crystal & space group & case & functional & change of the net moment by a vacancy [μB] \\
\hline
laffittite (HgAgAsS3) & - & neutral S vacancy defect (v_S) & DFT-HSE06 & 0.00 \\
sodium bismuth sulfide & P2/c, no. 13 & neutral Bi vacancy defect (v_Bi) & r²SCAN+rVV10 & 0.00 \\
CuAu-ordered GaAlAs2 & P-4m2 & neutral Ga vacancy & DFT-r2SCAN & 2.69 \\